* ordered SrTe0.5Se0.5 (No. 123): PBEsol mean linear thermal expansivity at 300 K 15.96 10⁻⁶/K, Grüneisen γ(300 K) 1.554, Cp(300 K) 49.86 J/(mol K), S_298.15 88.06 J/(mol K)